First-principles data

| Crystal | Symmetry | Theory | Mean frequency of the polar vibrations [cm⁻¹] |
|---|---|---|---|
| triclinic Gd3Y13O24 | P1, triclinic | derived from displacements and Berry phases for the dielectric response (r2SCAN) | 308 |